{"formula": "PdCo7Fe8", "sg": "#123", "xc": "PBE", "conventional cell volume [Å³]": 188.3, "number of formula units Z": 1}